Computed values

## InBiS2(100) (space group P2_1/m, #11), 12.5 Å thick film
DFT-PBEsol results
surface energy per unit area: 0.3 J m-2